DFT results

Formula  Symmetry  Theory  Result
BiSiTe3  R-3, rhombohedral  r2SCAN+rVV10  volume of the conventional unit cell (hexagonal axes, Z = 6) 1009 Å³
calcium copper zinc silicide (Ca2Cu4ZnSi3)  P-4m2, tetragonal  DFT-r2SCAN  unit cell volume 162.3 Å³; number of atoms in the cell 10
Pd-Pt-Cu compound Pd2PtCu4  Immm, orthorhombic  DFT-r2SCAN  conventional cell volume (14 atoms) 189.3 Å³; volume per atom 13.52 Å³
lithium lanthanum aluminum telluride (Li2LaAlTe4)  P2/m, monoclinic  DFT-r2SCAN  unit cell volume 228.2 Å³; number of formula units Z 1
Li2BaSe2  I4/mmm  DFT-r2SCAN  volume of the conventional unit cell 230.4 Å³; number of formula units Z 2
La7GeP5  Cmcm  r2SCAN+rVV10  volume of the conventional unit cell 1505 Å³; number of formula units Z 4
magnesium tantalum tungsten oxide (Mg4Ta2WO12)  R-3, rhombohedral  DFT-r2SCAN  unit cell volume (hexagonal axes, Z = 3) 604.8 Å³
sodium cadmium phosphide (NaCdP)  Pnma, orthorhombic  HSE06+D3  conventional cell volume (12 atoms) 235.3 Å³
Ta-Mo compound TaMo4  R-3m, rhombohedral  DFT-HSE06  unit-cell volume (hexagonal axes) 237.6 Å³; number of formula units Z 3; volume per atom 15.84 Å³
InSe  Cmcm  r2SCAN+D3(BJ)  volume of the conventional unit cell 474.9 Å³; number of formula units Z 8; volume per atom 29.68 Å³
ordered TiS1.5Se0.5  Cm, monoclinic  PBE+D3(BJ)  unit-cell volume (12 atoms) 225.5 Å³; volume per atom 18.79 Å³
LaAg2Mg  Fm-3m  DFT-PBE  cell volume 384.8 Å³; number of formula units Z 4; volume per atom 24.05 Å³
AlLiHO  P2/m, monoclinic  r2SCAN+rVV10  unit cell volume 90.48 Å³; number of formula units Z 2; volume per atom 11.31 Å³
titanium iridium oxide (Ti3Ir2O10)  Pmma, orthorhombic  DFT-r2SCAN  conventional cell volume (60 atoms) 630.6 Å³; volume per atom 10.51 Å³
tantalum tungsten rhenium phosphide (Ta2WReP4)  P-6m2, hexagonal  DFT-PBEsol  unit cell volume 117.5 Å³; number of atoms in the cell 8
Bi5VO16As2  P2, monoclinic  r2SCAN+rVV10  volume of the conventional unit cell (24 atoms) 312.0 Å³
Ti-V-W-Zn compound Ti2V2W3Zn  P4mm, tetragonal  DFT-r2SCAN  unit cell volume 121.2 Å³; number of formula units Z 1
RbPb2I5  I4/mcm  PBE+D3(BJ)  volume of the unit cell (Z = 4) 1245 Å³
CaIn2Se4  P-42m  PBEsol+D3(BJ)  unit cell volume (7 atoms) 208.2 Å³
GaAsO4 (gallium arsenate)  C222_1, orthorhombic  r2SCAN+rVV10  cell volume 336.7 Å³; number of atoms in the cell 24
Ni2Sr2CP2  C2/m, monoclinic  DFT-r2SCAN  conventional cell volume 250.8 Å³; number of atoms in the cell 14; volume per atom 17.92 Å³
Cu-Al compound Cu2Al3  P-3m1, trigonal  DFT-PBE  volume of the unit cell 75.09 Å³; number of formula units Z 1
Y3NiIn2Ga3  P-62m  MACE-MPA-0 (machine-learned potential)  volume of the conventional unit cell 195.8 Å³; number of formula units Z 1; volume per atom 21.76 Å³
ScRhTe  F-43m  DFT-PBEsol  unit cell volume (Z = 4) 243.0 Å³
RbCl  Pm-3m  PET-OMat-S (machine-learned potential)  volume of the conventional unit cell (Z = 1) 64.20 Å³
rubidium scandium sulfide (RbScS2)  R-3m, rhombohedral  r2SCAN+rVV10  unit-cell volume (hexagonal axes) 288.1 Å³; number of atoms in the cell 12
barium nickel zinc arsenide (BaNiZnAs2)  I-4m2, tetragonal  rSCAN  volume of the unit cell 211.8 Å³; number of formula units Z 2
layered LiCoO2  R-3m  PET-MAD-S 1.6 (machine-learned potential)  unit cell volume (hexagonal axes) 95.93 Å³; number of formula units Z 3
GaPSe4  P2_1/c, monoclinic  r2SCAN+rVV10  cell volume V (Z = 4) 634.3 Å³
WMoN2  Pmm2  MACE-MPA-0 (machine-learned potential)  cell volume V 39.45 Å³; number of atoms in the cell 4
cesium calcium protactinium oxide (Cs3Ca2PaO6)  C2/m, monoclinic  DFT-r2SCAN  volume of the unit cell (24 atoms) 455.8 Å³
Pd-Hg-Tl compound Pd2HgTl  Fm-3m, cubic  DFT-r2SCAN  cell volume V (16 atoms) 291.5 Å³